Computed values

crystal	symmetry	method	result
rhombohedral lanthanum chromite	-	r2SCAN+U	mean linear thermal expansion (1000 K) 9.5 ppm/K
luzonite-type InGa3P4	P-43m, cubic	DFT (r2SCAN)	mean linear thermal expansion (100 K) 1.6 ppm/K; mean linear thermal expansion (200 K) 4.3 ppm/K; mean linear thermal expansion (300 K) 5.4 ppm/K; mean linear thermal expansion (400 K) 5.9 ppm/K; mean linear thermal expansion (500 K) 6.1 ppm/K; mean linear thermal expansion (700 K) 6.3 ppm/K
Hf6Pt7Al16	Fm-3m	DFT (r2SCAN)	mean linear thermal expansion (1000 K) 9.7 ppm/K; mean linear thermal expansion (1300 K) 9.7 ppm/K
orthorhombic antimony selenide	-	r2SCAN+rVV10	mean linear thermal expansion (100 K) 14.2 ppm/K; mean linear thermal expansion (200 K) 15.2 ppm/K; mean linear thermal expansion (300 K) 15.4 ppm/K; mean linear thermal expansion (400 K) 15.4 ppm/K; mean linear thermal expansion (500 K) 15.5 ppm/K; mean linear thermal expansion (700 K) 15.5 ppm/K
K2NiF4-type Ba2ZrO4	-	DFT (r2SCAN)	mean linear thermal expansion (100 K) 7.2 ppm/K; mean linear thermal expansion (200 K) 9.4 ppm/K; mean linear thermal expansion (300 K) 10.3 ppm/K; mean linear thermal expansion (400 K) 10.8 ppm/K; mean linear thermal expansion (500 K) 11.1 ppm/K; mean linear thermal expansion (700 K) 11.3 ppm/K
InGa7As8	F-43m, cubic	DFT (r2SCAN)	mean linear thermal expansion (100 K) 3.1 ppm/K; mean linear thermal expansion (200 K) 5.8 ppm/K; mean linear thermal expansion (300 K) 6.6 ppm/K; mean linear thermal expansion (400 K) 6.9 ppm/K; mean linear thermal expansion (500 K) 7.0 ppm/K; mean linear thermal expansion (700 K) 7.1 ppm/K
Ta6Ni16Si7	Fm-3m, cubic	DFT (r2SCAN)	mean linear thermal expansion (1000 K) 9.2 ppm/K; mean linear thermal expansion (1300 K) 9.3 ppm/K
face-centered cubic cobalt	-	DFT (r2SCAN)	mean linear thermal expansion (1000 K) 9.1 ppm/K; mean linear thermal expansion (1300 K) 9.1 ppm/K
Y7ScO12	C2/c, monoclinic	DFT (r2SCAN)	mean linear thermal expansion (1000 K) 8.5 ppm/K; mean linear thermal expansion (1300 K) 8.6 ppm/K
Ba2TaN3	C2/c, monoclinic	DFT (r2SCAN)	mean linear thermal expansion (1000 K) 11.5 ppm/K
Ta3B2	P4/mbm, tetragonal	DFT (r2SCAN)	mean linear thermal expansion (100 K) 2.3 ppm/K; mean linear thermal expansion (200 K) 4.0 ppm/K; mean linear thermal expansion (300 K) 5.0 ppm/K; mean linear thermal expansion (400 K) 5.5 ppm/K; mean linear thermal expansion (500 K) 5.8 ppm/K; mean linear thermal expansion (700 K) 6.0 ppm/K
double perovskite Ca2AlNbO6	-	DFT (r2SCAN)	mean linear thermal expansion (100 K) 3.2 ppm/K; mean linear thermal expansion (200 K) 6.7 ppm/K; mean linear thermal expansion (300 K) 8.4 ppm/K; mean linear thermal expansion (400 K) 9.3 ppm/K; mean linear thermal expansion (500 K) 9.8 ppm/K; mean linear thermal expansion (700 K) 10.3 ppm/K
Y2SiO4(CO3)	P-1, triclinic	DFT (r2SCAN)	mean linear thermal expansion (100 K) 2.9 ppm/K; mean linear thermal expansion (200 K) 5.6 ppm/K; mean linear thermal expansion (300 K) 6.8 ppm/K; mean linear thermal expansion (400 K) 7.5 ppm/K; mean linear thermal expansion (500 K) 7.9 ppm/K; mean linear thermal expansion (700 K) 8.4 ppm/K
β-Cu2V2O7	C2/c	DFT (r2SCAN)	mean linear thermal expansion (1300 K) 3.9 ppm/K
BaZnO2 (barium zincate)	P3121, trigonal	DFT (r2SCAN)	mean linear thermal expansion (100 K) 5.2 ppm/K; mean linear thermal expansion (200 K) 8.4 ppm/K; mean linear thermal expansion (300 K) 9.8 ppm/K; mean linear thermal expansion (400 K) 10.4 ppm/K; mean linear thermal expansion (500 K) 10.8 ppm/K; mean linear thermal expansion (700 K) 11.1 ppm/K